Calculated properties

| formula | space group | theory | result |
|---|---|---|---|
| CdSiN$_{2}$ | #187 | GGA-PBE | unit cell volume (Z = 1) 52.38 Å³ |
| InAlSO$_{2}$ | #1 | r2SCAN+D3(BJ) | conventional cell volume 161.6 Å³; number of formula units Z 2 |
| Ta$_{2}$Te$_{5}$ | #11 | r2SCAN+rVV10 | volume of the unit cell 767.8 Å³; number of formula units Z 4; volume per atom 27.42 Å³ |
| beryllium arsenide (Be$_{3}$As$_{2}$) | #2 | r²SCAN | unit cell volume (Z = 6) 445.5 Å³ |